compound & symmetry & theory & g(E_F) [per eV per atom] \\
\hline
Bi2Pd2Ca & P2_1/m, #11 & r2SCAN & 0.47 \\
NiVSe4 & Cm & r2SCAN+rVV10 & 0.39 \\
zinc-blende HgTe & - & r2SCAN+rVV10 & 0.005 \\
D019 Mg0.25Cd0.75 & - & r2SCAN & 0.28 \\
Bi2RhSr & P4/nmm, #129 & r2SCAN+rVV10 & 0.46 \\
SnIn3Au12 & Pmm2, #25 & r2SCAN & 0.29 \\
Au2Mg & C2/m, #12 & r2SCAN & 0.29 \\
Cu3ZnGe & P-1 & r2SCAN & 0.24 \\
Y3NiZn & Fmmm & r2SCAN & 0.78 \\
PdIrCa4 & C2/c, #15 & r2SCAN & 0.40 \\
CaRhCuSi2 & I-4m2 & r2SCAN & 0.49 \\
AuPt2Pd & R-3m, #166 & r2SCAN & 1.11 \\
Bi2Pd9Fe & P4/mmm, #123 & r2SCAN & 0.44 \\
Pd2RhMg4 & Cmmm, #65 & r2SCAN & 0.34 \\
AlMo14Nb & Cmmm, #65 & r2SCAN & 0.63 \\
ZrNi3Zn2 & P-3m1 & r2SCAN & 0.53 \\
InAg6Mg & P4/mmm, #123 & r2SCAN & 0.26 \\
VTiAs2 & P-3m1, #164 & r2SCAN & 0.53 \\
Pd4Sc4Y5 & I4/m, #87 & r2SCAN & 1.02 \\
Mg2HfRh3 & P4/mmm & r2SCAN & 0.30 \\
LaZnGa4 & Cmcm & r2SCAN & 0.34 \\
Pd4MnSb & C2/m, #12 & r2SCAN & 0.44 \\
TaBSe & R-3m & r2SCAN+rVV10 & 0.16 \\
AlCu5Sc6 & Cmmm, #65 & r2SCAN & 0.65 \\
Al3W2Ti4C3 & C2/c, #15 & r2SCAN & 0.32 \\
MnWP & Pnma, #62 & r2SCAN & 0.42 \\
Y4As2TeSe & P2/m, #10 & r2SCAN+rVV10 & 0.37 \\
Au6CuNi & I4/mmm, #139 & r2SCAN & 0.41 \\
AlAgCuY & F-43m, #216 & r2SCAN & 0.34 \\
PtNi8LaCa2 & R-3m, #166 & r2SCAN & 0.60 \\
MgSr15Ba4 & P4/mmm, #123 & r2SCAN & 0.62 \\
CaLa2Y4 & R-3m & r2SCAN & 0.85 \\